First-principles data

r2SCAN+U predicts that a (100)-oriented CuMnSbO₆ surface [P4₂nm, tetragonal] (terminated by 3 O, with CuMnSb, pattern: 2 of 2 that end so beneath) has an outward displacement of the outermost O atoms relative to the slab centre of 0.10 angstrom.
r2SCAN + SOC predicts that CoGeS [P21/c] (remark: The undoped crystal's own electrons and holes change the coefficient by 10 μV/K or more up to 10¹⁸ per cm³ at 300 K, up to 10²⁰ at 600 K and up to 10²⁰ at 900 K, and the second set's often at heavier doping and lower temperature too. Those values hang on the gap, and on giving electrons and holes the same relaxation time. r2SCAN usually makes a gap too narrow. HSE06 gives these bands a gap of 0.39 eV) has an intrinsic conductivity per relaxation time σ/τ at 300 K along the least conductive axis of 0.062 ×10¹⁸ per Ω m s, an intrinsic conductivity per relaxation time σ/τ at 600 K along the least conductive axis of 1.5 ×10¹⁸ per Ω m s and an intrinsic conductivity per relaxation time σ/τ at 900 K along the least conductive axis of 5.1 ×10¹⁸ per Ω m s.
r2SCAN+rVV10 predicts that melt-quenched amorphous Zr₀.₄₂Ti₀.₃₅Ta₀.₂₃O₂.₁₁₅ (remark: a learned potential made the glass) has a ρ of 5.662 g/cc, an elastic modulus of 109 GPa, an average coordination number of the cations of 6.08, an average bond length of 2.044 angstrom and a formation energy E_f of -3.37 eV per atom.
r2SCAN+rVV10 with HSE06 band edges gives Fm-3m Cu(110) on P-3m1 La2O2Se(0001) (remark: this method failed a lab check: a barrier's change between two metals on one substrate) an E_c − E_F at the interface of 1.28 eV and an E_F − E_v at the interface of 1.98 eV.
r2SCAN+rVV10 predicts that MgIn₂Se₂S₂ [R-3m, rhombohedral] has a single-crystal elastic constant C11 of 79.0 GPa, a single-crystal elastic constant C12 of 32.5 GPa, a single-crystal elastic constant C13 of 14.9 GPa, a single-crystal elastic constant C33 of 48.8 GPa, a single-crystal elastic constant C44 of 10.2 GPa and a single-crystal elastic constant C14 of -2.9 GPa.
TM predicts that a (100)-oriented BaAu₃Si surface [I4mm, tetragonal] (7.0 Å thick) has a work function φ of 3.5 eV.
r2SCAN meta-GGA gives Ba₂CaIr₃O₁₂ [C2/m, monoclinic] a formation enthalpy of -1.6 eV per atom.
r2SCAN+rVV10 predicts that C20H44Li2N4 [P-1] has a convex hull distance ΔE_hull of 102 meV/atom, an energy of cohesion of 4.16 eV per atom and a mass density of 1.11 g/cc.
r2SCAN meta-GGA gives CaPt6Ga4 [P-6m2] a calculated band gap including spin-orbit coupling of 0.00 eV.
r2SCAN+rVV10 shifted to the HSE06 gap predicts that Cs2Zn5(HPO4)6·4H2O [P-1] has a long-wavelength index of refraction of 1.55, a high-frequency dielectric constant ε_∞ of 2.39, an optical constant n at 589 nm of 1.56, a long-wavelength birefringence of 0.023, a birefringence at 589 nm of 0.023 and an Abbe coefficient of 79.
r2SCAN meta-GGA gives RuPd2Pt8 [C2/m] a principal component of the electric field gradient at the ruthenium site of -1.18 ×10²¹ V/m², a magnitude of the Ru quadrupole coupling constant of 13.1 MHz, a max. NQR freq. (Ru) of 3.90 MHz and an asymmetry parameter of the electric field gradient at Pd of 1.
r2SCAN+rVV10 with HSE06 band edges predicts that Cmcm TiSi2(021) on Pnma GeSe(100) (remark: this method failed a lab check: a barrier's change between two metals on one substrate) has an E_c − E_F at the interface of 0.74 eV and an E_F − E_v at the interface of 0.59 eV.
r2SCAN meta-GGA gives Au₂HfAl [Fm-3m, cubic] an unscreened Drude plasma energy of 5.88 eV, a lowest plasmon energy ħω_pl of 13.23 eV, a negative of the ratio of the real to the imaginary part of the permittivity at 633 nm of 0.22, a solar absorptance at zero transmittance of 41 %, a daylight transmission at 10 nm thickness of 24 % and an average interband contribution to Im(ε) in the 800–2500 nm range of 19.
r2SCAN+rVV10 with HSE06 band edges predicts that a nitrogen-for-sulfur substitution (NS) in Cu₂CdSnTe₂S₂ [Fmm2, orthorhombic] (growth conditions most conducive to defect formation) has a formation energy at the VBM for charge state 0 of 2.98 eV and a formation energy at the VBM for charge state -1 of 3.01 eV.
HSE06 hybrid DFT predicts that a (01-12)-oriented Ba₂SrTeO₆ surface [R-3, rhombohedral] (terminated by 2 O, with SrTe beneath, from the bulk band edges) has a surface ionization energy of 5.9 eV.
evGW@r2SCAN predicts that C2H4N2S2 [P21/c] (at 2 GPa) has a calculated band gap E_g of 4.7 eV.